Computed values

crystal  space group  functional  result
Ca11AlAs9  Iba2  r2SCAN  mean Bader atomic volume of calcium 14.6 Å3; mean Bader atomic volume of aluminum 8.7 Å3; mean Bader atomic volume of arsenic 38.7 Å3
NaHF2  R-3m  r2SCAN  mean Bader atomic volume of sodium 8.1 Å3; mean Bader atomic volume of hydrogen 0.9 Å3; mean Bader atomic volume of fluorine 18.4 Å3
BaAu2SnGe  P4/nmm  r2SCAN  mean Bader atomic volume of barium 26.2 Å3; mean Bader atomic volume of gold 26.5 Å3; mean Bader atomic volume of tin 23.8 Å3; mean Bader atomic volume of germanium 19.9 Å3
TiFeC  P-62m  r2SCAN  mean Bader atomic volume of titanium 8.2 Å3; mean Bader atomic volume of iron 10.1 Å3; mean Bader atomic volume of carbon 10.4 Å3
HoNi2Si2  I4/mmm  r2SCAN  mean Bader atomic volume of holmium 15.0 Å3; mean Bader atomic volume of nickel 13.7 Å3; mean Bader atomic volume of silicon 15.3 Å3
Ba2PtAu3  Pmm2  r2SCAN  mean Bader atomic volume of barium 26.0 Å3; mean Bader atomic volume of platinum 28.4 Å3; mean Bader atomic volume of gold 28.8 Å3
SrCa2Ir  Cmcm  r2SCAN  mean Bader atomic volume of strontium 26.3 Å3; mean Bader atomic volume of calcium 22.5 Å3; mean Bader atomic volume of iridium 53.2 Å3
KBiHg2F8  Pmmm  r2SCAN  mean Bader atomic volume of potassium 17.0 Å3; mean Bader atomic volume of bismuth 16.6 Å3; mean Bader atomic volume of mercury 18.1 Å3; mean Bader atomic volume of fluorine 13.9 Å3
Sc2NiPtAs2  Pm  r2SCAN  mean Bader atomic volume of scandium 10.7 Å3; mean Bader atomic volume of nickel 15.3 Å3; mean Bader atomic volume of platinum 23.4 Å3; mean Bader atomic volume of arsenic 23.1 Å3
Mg4TiAu5  Pmmm  r2SCAN  mean Bader atomic volume of magnesium 5.7 Å3; mean Bader atomic volume of titanium 10.8 Å3; mean Bader atomic volume of gold 28.1 Å3
Tl2Co3ScF12  C2/m  r2SCAN+U  mean Bader atomic volume of thallium 34.7 Å3; mean Bader atomic volume of cobalt 8.3 Å3; mean Bader atomic volume of scandium 8.1 Å3; mean Bader atomic volume of fluorine 15.0 Å3
LaYNi2  Pmc21  r2SCAN  mean Bader atomic volume of lanthanum 23.4 Å3; mean Bader atomic volume of yttrium 17.3 Å3; mean Bader atomic volume of nickel 22.1 Å3
LiSrAsS3  P21/c  r2SCAN  mean Bader atomic volume of lithium 4.0 Å3; mean Bader atomic volume of strontium 19.2 Å3; mean Bader atomic volume of arsenic 21.3 Å3; mean Bader atomic volume of sulfur 32.5 Å3
Y2Mg2Fe  I4/mmm  r2SCAN  mean Bader atomic volume of yttrium 19.7 Å3; mean Bader atomic volume of magnesium 26.8 Å3; mean Bader atomic volume of iron 27.8 Å3
CsCeTeS  P-6m2  r2SCAN+rVV10  mean Bader atomic volume of cesium 39.1 Å3; mean Bader atomic volume of cerium 22.2 Å3; mean Bader atomic volume of tellurium 47.6 Å3; mean Bader atomic volume of sulfur 35.8 Å3
PdSb2S4  P21/c  r2SCAN+rVV10  mean Bader atomic volume of palladium 19.0 Å3; mean Bader atomic volume of antimony 23.1 Å3; mean Bader atomic volume of sulfur 24.3 Å3
LiCaCeCl6  P-31c  r2SCAN+U  mean Bader atomic volume of lithium 3.8 Å3; mean Bader atomic volume of calcium 13.6 Å3; mean Bader atomic volume of cerium 20.1 Å3; mean Bader atomic volume of chlorine 33.6 Å3
YAg2Zn  Cmcm  r2SCAN  mean Bader atomic volume of yttrium 16.8 Å3; mean Bader atomic volume of silver 23.1 Å3; mean Bader atomic volume of zinc 18.1 Å3
Ca4Pd5P5  Cmcm  r2SCAN  mean Bader atomic volume of calcium 13.2 Å3; mean Bader atomic volume of palladium 20.7 Å3; mean Bader atomic volume of phosphorus 20.9 Å3
Ti2Ta4Al3C3  C2/c  r2SCAN  mean Bader atomic volume of titanium 9.7 Å3; mean Bader atomic volume of tantalum 15.3 Å3; mean Bader atomic volume of aluminum 18.2 Å3; mean Bader atomic volume of carbon 11.3 Å3
MgZrRh4Zn2  P4/mmm  r2SCAN  mean Bader atomic volume of magnesium 5.0 Å3; mean Bader atomic volume of zirconium 11.9 Å3; mean Bader atomic volume of rhodium 19.1 Å3; mean Bader atomic volume of zinc 11.8 Å3
Ag7Au3Zn  P3m1  r2SCAN  mean Bader atomic volume of silver 17.4 Å3; mean Bader atomic volume of gold 21.0 Å3; mean Bader atomic volume of zinc 13.0 Å3
LuCuS2  P3m1  r2SCAN  mean Bader atomic volume of lutetium 13.4 Å3; mean Bader atomic volume of copper 13.6 Å3; mean Bader atomic volume of sulfur 25.2 Å3
ScPd4Sn  C2/m  r2SCAN  mean Bader atomic volume of scandium 10.0 Å3; mean Bader atomic volume of palladium 18.0 Å3; mean Bader atomic volume of tin 16.9 Å3